First-principles data

With mTASK, we obtain for Hf substituting for Y in Y6MoO12 in R-3 (1 in 12) a net μ$_{spin}$ per cell of 1 μB.
With r²SCAN, we obtain for BaAg$_3$ in R$\bar{3}$m a mean Bader basin volume V$_{Bader}$ of Ba of 30.5 Å³ and a mean Bader basin volume V$_{Bader}$ of Ag of 26.3 Å³.
With r²SCAN, we obtain for MnFeZn in I4mm a 3d orbital population per Mn atom (occupied states) of 5.8, an occupied Mn 3d band center relative to the Fermi level of -2.60 eV, a 3d orbital population per Fe atom (occupied states) of 6.8, an occupied Fe 3d band center relative to the Fermi level of -2.64 eV, a 3d orbital population per Zn atom (occupied states) of 10 and an occupied Zn 3d band center relative to the Fermi level of -7.59 eV.
Calculations on hole carriers in CaGaB$_3$O$_7$ in Cmme with HSE06 + SOC yield a thermoelectric power at 600 K and a carrier density of 1e+18 cm⁻³ of 781 μV K⁻¹, a thermoelectric power at 600 K and a carrier density of 1e+19 cm⁻³ of 583 μV K⁻¹, a thermoelectric power at 600 K and a carrier density of 1e+20 cm⁻³ of 386 μV K⁻¹ and a thermoelectric power at 600 K and a carrier density of 1e+21 cm⁻³ of 198 μV K⁻¹.
Calculations on La$_3$Ni$_2$Al$_7$ in R$\bar{3}$m with r²SCAN yield a L* of 82, an a* coordinate in CIELAB color space of -2, a b* (CIELAB color) of 1 and a C* of 2.
Calculations on W(110) on ZnWO4(010) (wolframite structure) with r2SCAN+rVV10 (remark: this method failed a lab check: a work of adhesion's change between two substrates) yield a work of interfacial separation per unit area of 1.63 J/m^2, a W$_{adh}$ (upper limit 2 × metal surface energy) of 1.63 J/m^2 and a wetting angle of 126 degrees.
Calculations on YCuSe2 in P2/m with r²SCAN yield a lowest zone-centre optic mode frequency (negative when imaginary) of 73.71 cm-1, an average lattice thermal conductivity at 300 K of 2.427 W/m-K and an average lattice thermal conductivity of the isotopically pure crystal at 300 K of 2.437 W/m-K.
With r2SCAN+rVV10, we obtain for C$_{12}$H$_{16}$CdK$_2$N$_{12}$O$_{16}$ in C2/m an elastic modulus c$_{44}$ of 4.7 GPa, an elastic modulus c$_{55}$ of 27.5 GPa, an elastic modulus c$_{66}$ of 9.3 GPa, an elastic modulus c$_{15}$ of 21.5 GPa, an elastic modulus c$_{25}$ of 12.0 GPa and an elastic modulus c$_{35}$ of 11.6 GPa.
With r2SCAN shifted to the HSE06 gap, we obtain for SrZnOS in Pnma a direct optical absorption onset E$_{onset}$ at 1 μm⁻¹ of 3.83 eV, a calculated offset of the absorption onset above the band gap of 0.03 eV, a direct optical absorption onset E$_{onset}$ at 10 μm⁻¹ of 4.74 eV, a direct contribution to the absorption coefficient at 589 nm of 0.00 per μm and an ideal solar conversion efficiency of a 0.5 micron thick PV cell without phonon-assisted absorption of 0.2 %.
Calculations on CoNb$_2$O$_6$ in C2/m with r2SCAN+U yield a shortest Nb–O distance of 1.80 Å and a shortest Co–O distance of 1.99 Å.
Calculations on Al$_3$P$_2$As in P3m1 (ε_[1$\bar{1}$00] = +0.75%, uniaxial) with TASK yield a calculated E$_g$^dir of 3.513 eV.
With HSE06 + SOC, we obtain for electrons in Mg6HfS8 in Fm-3m a peak τ-scaled power factor σS²/τ at 300 K of 25 ×10¹⁰ W/(m K² s), a peak τ-scaled power factor σS²/τ at 600 K of 46 ×10¹⁰ W/(m K² s) and a peak τ-scaled power factor σS²/τ at 900 K of 61 ×10¹⁰ W/(m K² s).